Formula  Space group  Method  Cell volume (24 atoms) [Å³]
monoclinic Y6Si2AsS3  No. 12  r2SCAN  559.4